Computed values

Q: What does PBE+D3 give for MgHgCl4 (P-4m2)?
A: The unit cell volume (6 atoms) is 162.4 Å³.

Task: estimate the DFT (r2SCAN) result for Cd$_4$PdPtCu$_6$ (R-3m, No. 166).
Answer: unit cell volume (hexagonal axes, Z = 3) 547.1 Å³

Task: estimate the HSE12 result for SrCuZnGe$_2$ (I-4m2, No. 119).
Answer: unit cell volume 194.5 Å³, number of atoms in the cell 10 and volume per atom 19.45 Å³

Task: estimate the AM05+SOC result for Heusler ScNi$_2$In.
Answer: volume of the unit cell 236.7 Å³ and number of formula units Z 4

Q: What does DFT (PBEsol) give for half-Heusler titanium nickel tin?
A: The volume of the conventional unit cell is 202.1 Å³, the number of atoms in the cell is 12 and the volume per atom is 16.84 Å³.

Task: estimate the SevenNet-0 (machine-learned potential) result for ordered ZrGe$_{0.5}$Si$_{0.5}$O$_4$ (I-4, No. 82).
Answer: cell volume V (24 atoms) 251.9 Å³

Task: estimate the SCAN result for wurtzite gallium(III) nitride (P6$_3$mc, No. 186).
Answer: unit cell volume (4 atoms) 45.59 Å³

Task: estimate the DFT (r2SCAN) result for Cd2Zn4S2Te3Se (Cm).
Answer: conventional cell volume (24 atoms) 635.1 Å³ and volume per atom 26.46 Å³

Q: What does DFT (r2SCAN) give for LaIr$_3$Ge$_2$ (P6/mmm, No. 191)?
A: The unit cell volume (Z = 1) is 106.3 Å³.

Task: estimate the r2SCAN+U result for Ca$_2$Fe$_7$O$_{11}$ (C2/m, No. 12).
Answer: cell volume V 426.8 Å³ and number of atoms in the cell 40

Task: estimate the hybrid DFT (HSE06) result for Ir5GaAl4 (P4/mmm).
Answer: cell volume 133.9 Å³, number of formula units Z 1 and volume per atom 13.39 Å³

Q: What does DFT (r2SCAN) give for Ba$_2$Sr$_3$BiCuTi$_5$O$_{18}$ (P3, No. 143)?
A: The volume of the unit cell (30 atoms) is 366.9 Å³.

Q: What does DFT (PBEsol) give for Ru (Fm-3m)?
A: The unit cell volume is 53.17 Å³ and the number of atoms in the cell is 4.

Q: What does r2SCAN+D3(BJ) give for C18H10F2N2O4 (P-1)?
A: The volume of the conventional unit cell is 355.6 Å³ and the number of atoms in the cell is 36.

Task: estimate the WC result for Rb2KTeH (P4/mmm).
Answer: unit-cell volume 163.1 Å³ and number of atoms in the cell 5

Task: estimate the r2SCANh result for SnGe$_{11}$N$_{16}$ (Pm, No. 6).
Answer: volume of the conventional unit cell 351.4 Å³ and number of formula units Z 1

Task: estimate the r2SCAN+U result for ordered Na$_4$Sr$_{0.5}$Ca$_{0.5}$Fe$_3$P$_4$O$_{16}$ (P-1, No. 2).
Answer: volume of the unit cell (56 atoms) 658.6 Å³ and volume per atom 11.76 Å³

Q: What does rMS-RPBEl give for Nb$_3$CuN (Pm-3m, No. 221)?
A: The unit cell volume is 73.67 Å³ and the number of atoms in the cell is 5.

Task: estimate the DFT (r2SCAN) result for Rb$_2$CdSiO$_4$ (C222$_1$, No. 20).
Answer: volume of the unit cell (32 atoms) 554.9 Å³

Q: What does hybrid DFT (HSE06) give for NaCoC$_4$O$_4$ (I-4m2, No. 119)?
A: The unit cell volume (20 atoms) is 313.8 Å³.

Q: What does DFT (PBEsol) give for Y2Ti2Rh3 (R-3m)?
A: The unit-cell volume (hexagonal axes) is 409.3 Å³ and the number of formula units Z is 3.

Task: estimate the DFT (PBEsol) result for Sc4Ru8Ga2AlIn (I4/mmm).
Answer: unit cell volume 477.9 Å³ and number of formula units Z 2

Task: estimate the r2SCAN+rVV10 result for VCl2·2H2O (C2/m).
Answer: unit cell volume (36 atoms) 477.0 Å³

Q: What does DFT (r2SCAN) give for CaMgAsH (P3m1, No. 156)?
A: The conventional cell volume (4 atoms) is 78.20 Å³.

Task: estimate the r2SCAN+rVV10 result for MgCdSe2 (Pna21).
Answer: volume of the conventional unit cell 434.9 Å³, number of formula units Z 4 and volume per atom 27.18 Å³

Task: estimate the GFN1-xTB (tight binding) result for rhombohedral bismuth(III) telluride.
Answer: unit cell volume (hexagonal axes, Z = 3) 453.4 Å³

Task: estimate the PW91 result for MoNi (R-3m, No. 166).
Answer: cell volume V (hexagonal axes) 81.51 Å³, number of atoms in the cell 6 and volume per atom 13.58 Å³

Q: What does DFT (r2SCAN) give for URhGa (P-62m, No. 189) (remark: doubtful)?
A: The conventional cell volume is 167.6 Å³, the number of atoms in the cell is 9 and the volume per atom is 18.62 Å³.

Q: What does DFT (PBEsol) give for Nb$_2$CuCS$_2$ (P3m1, No. 156)?
A: The unit-cell volume is 85.59 Å³, the number of formula units Z is 1 and the volume per atom is 14.27 Å³.

Task: estimate the SevenNet-0+D3(BJ) (machine-learned potential) result for CdBe4Se5 (I-4m2).
Answer: unit cell volume (Z = 2) 376.2 Å³

Q: What does DFT (PBE) give for WCrO$_6$ (P4mm, No. 99)?
A: The volume of the unit cell (Z = 1) is 111.1 Å³ and the volume per atom is 13.89 Å³.

Task: estimate the DFT (r2SCAN) result for MgZrMoO$_6$ (P4$_2$nm, No. 102).
Answer: unit cell volume (18 atoms) 208.4 Å³